DFT results

When Pd3Pt3In2 (Pmmm) is calculated with r2SCAN, the principal EFG component Vzz at the In site is -1.08 ×10²¹ V/m², the ηQ(In) is 0.95, the magnitude of e²qQ/h at the In site is 20.1 MHz and the highest nuclear quadrupole resonance frequency of indium is 3.09 MHz. We ran HSE06 on Nb2VAu2 intermetallic (Fmmm) and found that its theoretical energy band gap is 0.00 eV. We ran r²SCAN+SOC on HgSn4S2Te3 (I4/mmm) and found that its electronic density of states near the Fermi level (within about 0.2 eV) is 0.292 states/eV per atom. We ran r2SCAN on Pd5AuSn3 intermetallic (P63/mcm) (external pressure of 2.5 GPa) and found that its V/N is 16.9 Å³/atom. When Sr2ZrWO6 (P-1) is calculated with r²SCAN+U, the net spin moment is 0.00 Bohr magnetons per atom. When BaLaZr2O6 (barium lanthanum zirconium oxide) (P4/mmm) is calculated with MACE-MPA-0 (machine-learned potential), the lowest optical-branch frequency at the BZ center (negative for an imaginary mode) is -113.8 1/cm. We ran r2SCAN on TaMoSe2Te2 (P3m1) ((0001) biaxial strain, ε = -1.6%) and found that its electronic density of states near the Fermi level (within about 0.2 eV) is 0.474 states/eV per atom. We ran HSE06 on Tl5Pu3O12 (thallium plutonium oxide) (P-62m) and found that its theoretical spin-resolved band gap (one channel) is 3.10 eV. We ran r²SCAN+rVV10 on HfS2 (hafnium sulfide) (R-3m) and found that its shear modulus μ is 23.2 GPa, its modulus of elasticity in tension is 57.8 GPa, its lateral contraction ratio ν is 0.25, its volumetric mass density is 5.94 g/cm^3, its B is 28.5 GPa and its elastic anisotropy index Aᵁ is 9.3. In experiments on HfS2 (P-3m1), the bulk modulus is 31.9 GPa. In experiments on HfS2 (hexagonal, P-3m1), the density is 6 g/cm³. We ran r²SCAN+SOC on conduction electrons in La3PtGa5O14 (lanthanum platinum gallium oxide) (P321) (remark: The electrons are so heavy that they may hop rather than move in bands, which the calculation assumes) and found that its maximum PF/τ at room temperature is 6.9 ×10¹⁰ W/(m K² s), its maximum PF/τ at 600 K is 11 ×10¹⁰ W/(m K² s) and its maximum PF/τ at 900 K is 12 ×10¹⁰ W/(m K² s). When GaNbO4 (gallium niobium oxide) (C2/m) (+1.5% strain along [100], no Poisson relaxation) is calculated with HSE06, the theoretical energy band gap is 5.19 eV. When VIrSi (vanadium iridium silicide) (Pnma) is calculated with r2SCAN (remark: metallic, and in good metals electrons carry most of the heat), the ratio of bulk to shear moduli (K/G) is 1.67, the longitudinal sound velocity is 5.95 km s⁻¹, the shear wave velocity is 3.43 km s⁻¹, the vm is 3.81 km s⁻¹, the Debye temperature is 470 K and the amorphous limit of the lattice thermal conductivity is 1.2 W/(m K). When KGeBiI6 (P312) is calculated with PBEsol, the compression modulus is 11 GPa. We ran r²SCAN+rVV10 on Sc4BBr6 (Pbam) and found that its ρλ product along the least favorable axis is 379 ×10⁻¹⁶ Ω m². We ran PBEsol on Ge9Si (I-4) and found that its V/N is 22.5 Å³/atom. We ran r²SCAN+rVV10 on the CsSbI4(2 0 -1) surface (C2/c) and found that its surface energy γ is 0.19 J m⁻². We ran r2SCAN on LaEuAl3O7 (lanthanum europium aluminum oxide) (P21) and found that its energy above the ground-state hull is 0.0 meV atom⁻¹, its cohesive energy (E_coh) is 6.49 eV/atom and its volumetric mass density is 4.94 g/cm^3. We ran MS0 on KNaLi2Ti2Cr2Se8 (C2/m) and found that its net spin moment is 0.50 Bohr magnetons per atom. We ran HSE06 on MgFeSi2O6 (C2/c) and found that its largest unsigned sphere-projected magnetic moment among iron sites is 3.47 μB. When Eu2Mo2O7 (europium molybdenum oxide) (R-3m) is calculated with r²SCAN+U, the minimum Mo–O interatomic distance is 1.98 angstrom and the minimum Eu–O interatomic distance is 2.26 angstrom. We ran r2SCAN on Na2BeGeO4 (P21/c) and found that its specific heat capacity at constant volume cV (T = 298 K) is 0.749 J g⁻¹ K⁻¹. We ran r2SCAN on Pb2TiF8 (lead titanium fluoride) (C2/m) and found that its enthalpy of formation is -3.10 eV/atom. We ran PBEsol on NbGaF6 (niobium gallium fluoride) (Fm-3m) and found that its static relative permittivity is 11.1. When Cr2Zr2TiO12 (chromium zirconium titanium oxide) (Pbcn) is calculated with r2SCAN, the clamped-ion dielectric permittivity ε(∞) is 3.73, the lowest optical phonon frequency at Γ is 37 1/cm and the wavenumber of the highest vibrational mode at the Brillouin zone center with TO–LO splitting is 1051 1/cm.